At the r2SCAN level, tetragonal Y2Pt3InAl4 (P-4m2) shows a states at the Fermi level per eV per atom of its element (Y 4d) of 0.87, a states at the Fermi level per eV per atom of its element (Pt 5d) of 0.25, a states at the Fermi level per eV per atom of its element (In 5s) of 0.023, a states at the Fermi level per eV per atom of its element (In 5p) of 0.26 and a states at the Fermi level per eV per atom of its element (Al 3p) of 0.44.

At the r2SCAN+rVV10 level, glassy Ga24Sb18Te25Se33 (remark: a learned potential made the glass; this method failed its lab check; its conductivities tend to be low) shows a Allen-Feldman thermal conductivity at 300 K of 0.159 W/(m K) and a thermal diffusivity at 300 K of 0.124 mm²/s.

At the r2SCAN+rVV10 level, monoclinic PtNb8Se20 (C2/m) shows a states at Fermi level with spin-orbit coupling of 0.25 per eV per atom.

According to r2SCAN, cubic Ti5Cu3 (Im-3m) has a volume of 15 Å³/atom.

According to HSE06, Li5TaO5 (C2/m) has a calculated least direct gap of 5.58 eV, a calculated band gap with spin-orbit coupling of 5.40 eV, a density of 4.62 g/cm³ and an energy above competing phases of 0 meV/atom.

At the r2SCAN + SOC level, monoclinic CaCuScTe3 (P2_1/m) shows a valence spin splitting of 0.00 meV, a valence spin splitting coefficient α of 0.00 eV Å, a conduction spin splitting of 0.00 meV and a conduction spin splitting coefficient α of 0.00 eV Å.

According to PET-OMat-S (machine-learned potential), CrAs2 (Pa-3) has a lowest optical phonon at the zone centre (negative if imaginary) of -116.3 cm⁻¹.

At the TM level, CdHg5S3Se3 (Cm) (remark: doubtful: it includes the strain energy of another functional's geometry) shows an energy of mixing from Hg2SSe and Cd2SSe in the R3m structure of 4.691 meV/atom.

At the r2SCAN level, Ca4PdAu3 (Pmm2) shows a volume of 25 Å³/atom.

At the PBEsol level, InGa2AlSb2As2 (Cm) (-2% uniaxial strain along [001]) shows a lowest optical phonon at the zone centre (negative if imaginary) of 43.12 cm⁻¹.

At the r2SCAN level, YAu4 (I4/m) shows an elastic constant (C11) of 148 GPa, an elastic constant (C12) of 115 GPa, an elastic constant (C13) of 114 GPa, an elastic constant (C33) of 140 GPa, an elastic constant (C44) of 42.7 GPa and an elastic constant (C66) of 40.0 GPa.

According to r2SCAN, tetragonal BaMg9Zn2 (I4_1/amd) has a shear modulus of 31.8 GPa, a Young's modulus of 74.7 GPa, a Poisson ratio of 0.17, a density of 2.85 g/cm³, a hydrostatic bulk modulus of 38.2 GPa and a universal anisotropy index of 0.01.

At the r2SCAN level, tetragonal KRh2As2 (I4/mmm) shows a resistivity at 300 K (a) of 17 μΩ cm and a resistivity at 300 K (c) of 140 μΩ cm.

According to r2SCAN, orthorhombic CaCu3In2 (Cmcm) has a mean Bader basin volume (Ca) of 14.8 Å³, a mean Bader basin volume (Cu) of 18.3 Å³ and a mean Bader basin volume (In) of 23.1 Å³.

According to r2SCAN, tetragonal SrCoIrAs2 (I-4m2) has a states at the Fermi level per eV per atom of its element (Sr 4d) of 0.36, a states at the Fermi level per eV per atom of its element (Co 3d) of 0.59, a states at the Fermi level per eV per atom of its element (Ir 5d) of 0.43, a states at the Fermi level per eV per atom of its element (As 4s) of 0.021 and a states at the Fermi level per eV per atom of its element (As 4p) of 0.27.

At the r2SCAN+rVV10 with HSE06 band edges level, aluminum at the zinc position in trigonal MgZnSe2 (P3m1) (defect formation energy minimized over growth conditions) shows a formation energy with Fermi level in mid gap of -0.42 eV.